{"compound": "CaGaIrO₆", "space_group": "P-31c", "method": "r²SCAN", "density of states at the Fermi energy including spin-orbit interaction [per eV per atom]": 0.34}
{"compound": "CePtGa3", "space_group": "I4mm", "method": "r²SCAN", "density of states at the Fermi energy including spin-orbit interaction [per eV per atom]": 0.64}
{"compound": "Y₄BiS₂", "space_group": "Cmcm", "method": "r2SCAN+rVV10", "density of states at the Fermi energy including spin-orbit interaction [per eV per atom]": 0.31}
{"compound": "Pb₄HgSe₅", "space_group": "I4/mmm", "method": "r2SCAN+rVV10", "density of states at the Fermi energy including spin-orbit interaction [per eV per atom]": 0.04}
{"compound": "Ag₅PdTe₆", "space_group": "C2/m", "method": "r2SCAN+rVV10", "density of states at the Fermi energy including spin-orbit interaction [per eV per atom]": 0.48}
{"compound": "Sc₆WBi₂", "space_group": "P-62m", "method": "r²SCAN", "density of states at the Fermi energy including spin-orbit interaction [per eV per atom]": 0.35}
{"compound": "Y₃SbSe₂", "space_group": "P-3m1", "method": "r2SCAN+rVV10", "density of states at the Fermi energy including spin-orbit interaction [per eV per atom]": 0.39}
{"compound": "MnAu₄In", "space_group": "P4/mmm", "method": "r²SCAN", "density of states at the Fermi energy including spin-orbit interaction [per eV per atom]": 0.29}
{"compound": "TiTaFe2Ir2Al2", "space_group": "P-4m2", "method": "r²SCAN", "density of states at the Fermi energy including spin-orbit interaction [per eV per atom]": 0.27, "atomisation energy per atom including spin-orbit effects [eV per atom]": 5.86}
{"compound": "FePd2Pt", "space_group": "P4/mmm", "method": "r²SCAN", "density of states at the Fermi energy including spin-orbit interaction [per eV per atom]": 0.63}
{"compound": "GdCuI", "space_group": "C2/m", "method": "r2SCAN+rVV10", "density of states at the Fermi energy including spin-orbit interaction [per eV per atom]": 0.19}
{"compound": "Ti₂CoIr₂CuGa₂", "space_group": "P-4m2", "method": "r²SCAN", "density of states at the Fermi energy including spin-orbit interaction [per eV per atom]": 0.56}